{"formula": "In₃Tl₆Br₁₄", "sg": "P3, No. 143", "xc": "r2SCAN+rVV10 shifted to the HSE06 gap", "theoretical onset above band gap [eV]": 0.04, "onset of direct absorption at 10 per μm [eV]": 3.60, "direct absorption at 589 nm [per μm]": 0.42, "efficiency of an ideal solar cell 0.5 μm thick by direct absorption [%]": 7.1}
{"formula": "(101) Zn₃TiZr₂ surface", "sg": "P4/mmm, No. 123", "case": "t_film = 6.1 Å", "xc": "r2SCAN+SOC", "surface energy [J/m2]": 2.09}
{"formula": "Al₃Fe₅B₂", "sg": "P4/mbm, No. 127", "xc": "r2SCAN", "states at the Fermi level [per eV per atom]": 0.43}
{"formula": "AuNi₃Fe₂", "sg": "P4/mmm, No. 123", "xc": "SevenNet-l3i5 (machine-learned potential)", "formation energy [eV/atom]": -0.01}
{"formula": "ordered Zr₀.₅Ti₀.₅GeO₄", "sg": "C222, No. 21", "xc": "HSE06+BSE", "binding energy of the lowest direct exciton [eV]": 0.692, "refractive index at 589 nm with excitons": 2.139}
{"formula": "ZnYPO", "sg": "R-3m, No. 166", "case": "at a temperature of 300 K", "xc": "r2SCAN", "lattice thermal conductivity [W/(m K)]": 8.6, "isotopically pure lattice thermal conductivity [W/(m K)]": 8.8, "lattice thermal conductivity in 100 nm grains [W/(m K)]": 4.8, "lattice thermal diffusivity [mm²/s]": 3.9, "isochoric heat capacity [MJ/(m³ K)]": 2.20, "heat capacity weighted anharmonic linewidth percent of frequency": 2.0}
{"formula": "RhSrF₆", "sg": "R-3, No. 148", "xc": "HSE06", "sizes of the largest moments within atomic spheres (Rh) [μB]": 0.63}
{"formula": "Ga₃Sr₃N₅", "sg": "P-1, No. 2", "case": "holes", "xc": "HSE06 + SOC", "Seebeck coefficient at 300 K (doping 1e+18 per cm³) [μV/K]": 584, "Seebeck coefficient at 300 K (doping 1e+19 per cm³) [μV/K]": 387, "Seebeck coefficient at 300 K (doping 1e+20 per cm³) [μV/K]": 205, "Seebeck coefficient at 300 K (doping 1e+21 per cm³) [μV/K]": 59}
{"formula": "CoRu₄Zr₅", "sg": "P4/mmm, No. 123", "case": "pressurized to 9 GPa", "xc": "r2SCAN", "lattice constant a [Å]": 3.207, "lattice constant c [Å]": 15.84, "density [g/cm³]": 9.369, "mean distance to the nearest neighbour [Å]": 2.759, "shortest distance from Zr to its first shell of neighbours [Å]": 2.722, "longest distance from Zr to its first shell of neighbours [Å]": 3.207}
{"formula": "NbTi₄C₄", "sg": "I4/m, No. 87", "xc": "r2SCAN+SOC", "volume [Å³/atom]": 11.5}
{"formula": "CuCoHf₄", "sg": "P4/mmm, No. 123", "xc": "r2SCAN", "site moments (Co) [μB]": 1.46}
{"formula": "Hg₂AsCl₂", "sg": "C2/m, No. 12", "xc": "r2SCAN+rVV10", "mean Bader charge (Hg) [e]": 0.53, "mean Bader charge (As) [e]": 0.08, "mean Bader charge (Cl) [e]": -0.57}
{"formula": "Ni2NbAl", "sg": "P63/mmc", "xc": "r2SCAN", "site moments (Ni) [μB]": 0.06}
{"formula": "Ti2TaRh", "sg": "P4/mmm", "xc": "r2SCAN", "interband ε2 (3 eV)": 18, "interband ε2 (5 eV)": 11}
{"formula": "Au₆ZrMg", "sg": "C2/m, No. 12", "xc": "r2SCAN", "states at the Fermi level [per eV per atom]": 0.32}
{"formula": "Y2Co2RhSn", "sg": "C2/m", "xc": "r2SCAN", "remark": "doubtful: it relaxed to a cell whose proportions differ from the given one's by over 8%", "lowest optical phonon at the zone centre (negative if imaginary) [cm⁻¹]": 92.03}
{"formula": "Al₃GaMg", "sg": "P2₁/m, No. 11", "xc": "r2SCAN", "mean Bader charge (Mg) [e]": 1.55, "mean Bader charge (Ga) [e]": -1.69, "mean Bader charge (Al) [e]": 0.05}
{"formula": "wurtz-kesterite SnZnLi₂Se₄", "xc": "r2SCAN", "strongest infrared line [cm-1]": 314, "strongest infrared line's intensity [km/mol]": 219, "total infrared intensity [km/mol]": 1818, "highest polar longitudinal frequency [cm-1]": 362}
{"formula": "Tl2AgBaBr5", "sg": "Cmc21", "xc": "r2SCAN+rVV10", "mean Bader basin volume (Tl) [Å³]": 30.8, "mean Bader basin volume (Ag) [Å³]": 22.2, "mean Bader basin volume (Ba) [Å³]": 26.7, "mean Bader basin volume (Br) [Å³]": 35.3}
{"formula": "Ra2HOAt", "sg": "C2/m", "xc": "r2SCAN+rVV10", "mean Bader charge (Ra) [e]": 1.49, "mean Bader charge (O) [e]": -1.49, "mean Bader charge (H) [e]": -0.72, "mean Bader charge (At) [e]": -0.78}
{"formula": "RuAgLiBr₆", "sg": "P-31c, No. 163", "xc": "r2SCAN+rVV10", "magnetic moment [μB/atom]": 0.00}
{"formula": "Pt₄LaCa", "sg": "F-43m, No. 216", "xc": "PBEsol", "lowest optical phonon at the zone centre (negative if imaginary) [cm⁻¹]": 62.27, "electron-phonon coupling constant λ": 0.521, "electrons' mean free path at 300 K [nm]": 3.865}
{"formula": "CuK₂CsS₂", "sg": "Pnnm, No. 58", "xc": "r2SCAN+rVV10", "formation energy [eV/atom]": -1.08}
{"formula": "MnYBa₃S₆", "sg": "R-3c, No. 167", "xc": "r2SCAN+rVV10", "magnetic moment [μB/atom]": 0.36}